BiZnBaF in P4/nmm
functional: r²SCAN+rVV10
remark: has imaginary modes
minimum phonon frequency (negative if imaginary): -23 cm^-1

InBa2P2 in Cmc2_1
functional: r²SCAN+rVV10
remark: has imaginary modes
minimum phonon frequency (negative if imaginary): -51 cm^-1
max. phonon frequency: 277 cm^-1

KPdF3 in Pm-3m
functional: DFT-r2SCAN
remark: has imaginary modes
minimum phonon frequency (negative if imaginary): -73 cm^-1
max. phonon frequency: 518 cm^-1
highest zone-centre LO frequency: 518 cm^-1

AuYOSe in P4/nmm
functional: DFT-r2SCAN
remark: has imaginary modes
minimum phonon frequency (negative if imaginary): -78 cm^-1
max. phonon frequency: 582 cm^-1
highest zone-centre LO frequency: 560 cm^-1

Bi2InCrO6 in P21/c
functional: r²SCAN+U
remark: has imaginary modes
minimum phonon frequency (negative if imaginary): -27 cm^-1
max. phonon frequency: 615 cm^-1

WRh2O6 in P4_2/mnm
functional: DFT-r2SCAN
remark: has imaginary modes
minimum phonon frequency (negative if imaginary): -74 cm^-1

silver gallium oxide (AgGaO2) in R3m
functional: DFT-r2SCAN
remark: has imaginary modes
minimum phonon frequency (negative if imaginary): -54 cm^-1
max. phonon frequency: 654 cm^-1
highest zone-centre LO frequency: 654 cm^-1

Sr2Ru3O10 in P-1
functional: DFT-r2SCAN
remark: has imaginary modes
minimum phonon frequency (negative if imaginary): -89 cm^-1

α-sodium hydroxide in Cmcm
functional: r²SCAN+rVV10
remark: has imaginary modes
minimum phonon frequency (negative if imaginary): -329 cm^-1
max. phonon frequency: 3793 cm^-1
highest zone-centre LO frequency: 3793 cm^-1

Ag3SbO4 in P4_122
functional: DFT-r2SCAN
remark: has imaginary modes
minimum phonon frequency (negative if imaginary): -23 cm^-1

Al2MgCa4Si3O14 in P1
functional: DFT-r2SCAN
remark: has imaginary modes
minimum phonon frequency (negative if imaginary): -29 cm^-1
max. phonon frequency: 1082 cm^-1
highest zone-centre LO frequency: 1082 cm^-1

stillwellite-type calcium borophosphate
functional: DFT-r2SCAN
remark: has imaginary modes
minimum phonon frequency (negative if imaginary): -117 cm^-1
max. phonon frequency: 1278 cm^-1
highest zone-centre LO frequency: 1278 cm^-1

Rb2NaErF6 in Fm-3m
functional: DFT-r2SCAN
remark: has imaginary modes
minimum phonon frequency (negative if imaginary): -29 cm^-1
max. phonon frequency: 514 cm^-1

Pb6S5 in C2/m
functional: r²SCAN+rVV10
remark: has imaginary modes
minimum phonon frequency (negative if imaginary): -51 cm^-1

La3As2O7Br in P4_2/mnm
functional: DFT-r2SCAN
remark: has imaginary modes
minimum phonon frequency (negative if imaginary): -45 cm^-1
max. phonon frequency: 791 cm^-1

CoKP3O9 in P-6c2
functional: r²SCAN+U
remark: has imaginary modes
minimum phonon frequency (negative if imaginary): -38 cm^-1
max. phonon frequency: 1346 cm^-1

Bi4Ba7O in C2/m
functional: r²SCAN+rVV10
remark: has imaginary modes
minimum phonon frequency (negative if imaginary): -119 cm^-1
max. phonon frequency: 428 cm^-1
highest zone-centre LO frequency: 428 cm^-1

lead manganese tungstate (Pb2MnWO6) in Fm-3m
functional: r²SCAN+U
remark: has imaginary modes
minimum phonon frequency (negative if imaginary): -169 cm^-1
max. phonon frequency: 844 cm^-1

AgLaBaTeSe2 in Cmcm
functional: r²SCAN+rVV10
remark: has imaginary modes
minimum phonon frequency (negative if imaginary): -24 cm^-1
max. phonon frequency: 184 cm^-1
highest zone-centre LO frequency: 184 cm^-1

ZrBi3Ag3Se8 in R-3m
functional: r²SCAN+rVV10
remark: has imaginary modes
minimum phonon frequency (negative if imaginary): -22 cm^-1
max. phonon frequency: 198 cm^-1
highest zone-centre LO frequency: 194 cm^-1

Ti5La4Ca2O18 in R-3m
functional: DFT-r2SCAN
remark: has imaginary modes
minimum phonon frequency (negative if imaginary): -192 cm^-1
max. phonon frequency: 873 cm^-1